Calculated properties

ordered In0.2Ga0.8Bi (I-4m2, #119), on the lattice of InGa4Sb5 by HSE → near-Fermi-level density of states (DOS, window half-width ≈ 0.2 eV) 0.016 states/eV per atom
Zn3GeAl (P63mc, #186) by SG4 (remark: doubtful: the k-mesh, or the interpolation on it, may be too coarse) → near-Fermi-level density of states (DOS, window half-width ≈ 0.2 eV) 0.280 states/eV per atom
CaYPt2 (P4/mmm) by r²SCAN → near-Fermi-level density of states (DOS, window half-width ≈ 0.2 eV) 0.411 states/eV per atom, average Fermi velocity 7.285 10⁵ m/s, direction-averaged Drude plasma frequency 6.139 eV, basal-plane Drude plasma energy ħω_p 6.095 eV, unscreened plasma frequency along c 6.225 eV, directionally averaged resistivity–mean free path product 11.70 10⁻¹⁶ Ω m²
Ca2Al2In (Immm, #71) by HSE → near-Fermi-level density of states (DOS, window half-width ≈ 0.2 eV) 0.525 states/eV per atom
Sc4TiCd5 (P4/mmm, #123), -1% biaxial strain in the (110) plane by GGA-PBEsol → near-Fermi-level density of states (DOS, window half-width ≈ 0.2 eV) 1.097 states/eV per atom, degree of spin polarisation around E_F -2.79 %, maximum local spin moment 0.377 μ_B, energy relative to the unstrained structure 2.259 meV atom⁻¹, average in-plane stress (tensile positive) -1.777 GPa
NbSi2O6 (P-31m, #162), +1.5% uniaxial strain along [0001] by GGA-PBEsol → near-Fermi-level density of states (DOS, window half-width ≈ 0.2 eV) 0.600 states/eV per atom, energy relative to the unstrained structure 1.952 meV atom⁻¹, tension-positive uniaxial stress 4.667 GPa
Hf3Ti2C2N3 (Imm2, #44) by r²SCAN+SOC → near-Fermi-level density of states (DOS, window half-width ≈ 0.2 eV) 0.295 states/eV per atom
Cd4Pd2GaAl (P-6m2), -1.2% biaxial strain in the (0001) plane by r²SCAN-L → near-Fermi-level density of states (DOS, window half-width ≈ 0.2 eV) 0.220 states/eV per atom, average in-plane stress (tensile positive) -2.277 GPa
CaNbRh2 (P4/mmm, #123) by rev-vdW-DF2 → near-Fermi-level density of states (DOS, window half-width ≈ 0.2 eV) 0.840 states/eV per atom, average Fermi velocity 2.665 10⁵ m/s
BaPdZn3 (Pm-3m), at 6 GPa by OFR2 → near-Fermi-level density of states (DOS, window half-width ≈ 0.2 eV) 0.485 states/eV per atom
HgTlF6 (P-1, #2), two-dimensional crystal, 2 layers by rev-vdW-DF2 (remark: doubtful: the average over energy may be far from the value at the Fermi level itself, and can even change the other way) → near-Fermi-level density of states (DOS, window half-width ≈ 0.2 eV) 0.579 states/eV per atom
indium bismuthide (P4/nmm, #129), +1.6% biaxial strain in the (110) plane by mBEEF (remark: doubtful: the k-mesh, or the interpolation on it, may be too coarse) → near-Fermi-level density of states (DOS, window half-width ≈ 0.2 eV) 0.235 states/eV per atom, average Fermi velocity 6.088 10⁵ m/s
ZrNb3C2P2 (P3m1), on the lattice of TiNb3C2P2 by GGA-PBEsol → near-Fermi-level density of states (DOS, window half-width ≈ 0.2 eV) 0.233 states/eV per atom
UAu2Ge2 (I4/mmm, #139) by r²SCAN-L (remark: not the ground state) → near-Fermi-level density of states (DOS, window half-width ≈ 0.2 eV) 0.472 states/eV per atom, degree of spin polarisation around E_F 46.19 %, maximum local spin moment 2.669 μ_B
SrCaPd2Zn (Imm2, #44) by HSE → near-Fermi-level density of states (DOS, window half-width ≈ 0.2 eV) 0.365 states/eV per atom
GdCu2Si2(100) (I4/mmm, #139), 5.9 Å film by GGA-PBEsol (remark: doubtful) → near-Fermi-level density of states (DOS, window half-width ≈ 0.2 eV) 0.687 states/eV per atom
Fe2CoAlC (P4/mmm), at 1.5 GPa by DFT-LDA → near-Fermi-level density of states (DOS, window half-width ≈ 0.2 eV) 0.947 states/eV per atom, degree of spin polarisation around E_F -9.64 %, maximum local spin moment 0.212 μ_B
Sn2AsS (R-3m, #166), -2.4% uniaxial strain along [11-20] by HISS → near-Fermi-level density of states (DOS, window half-width ≈ 0.2 eV) 0.381 states/eV per atom, average Fermi velocity 7.976 10⁵ m/s, tension-positive uniaxial stress -1.177 GPa
Ir4CuAl3 (P4/mmm, #123) by HSE → near-Fermi-level density of states (DOS, window half-width ≈ 0.2 eV) 0.204 states/eV per atom
NiCo6Ge (P-6m2), -1.5% biaxial strain in the (0001) plane by GGA-PBEsol → near-Fermi-level density of states (DOS, window half-width ≈ 0.2 eV) 1.168 states/eV per atom, degree of spin polarisation around E_F -65.58 %, maximum local spin moment 1.488 μ_B, energy relative to the unstrained structure 7.251 meV atom⁻¹, average in-plane stress (tensile positive) -7.516 GPa
ScAuIn, (11-20) film, about 9 Å thick, with Mg for the outermost In by r²SCAN (remark: doubtful) → near-Fermi-level density of states (DOS, window half-width ≈ 0.2 eV) 0.808 states/eV per atom
Cu8Se(100) (I4/mmm, #139), 15.6 Å film by DFT-LDA (remark: doubtful) → near-Fermi-level density of states (DOS, window half-width ≈ 0.2 eV) 0.300 states/eV per atom
ZrTi2Ni9(0001) (R-3m, #166), 18.7 Å film by r²SCAN → near-Fermi-level density of states (DOS, window half-width ≈ 0.2 eV) 0.362 states/eV per atom
ZrRuCo4 (F-43m), +2% biaxial strain in the (001) plane, other dimensions held by r²SCAN → near-Fermi-level density of states (DOS, window half-width ≈ 0.2 eV) 0.997 states/eV per atom, degree of spin polarisation around E_F -51.80 %, maximum local spin moment 1.794 μ_B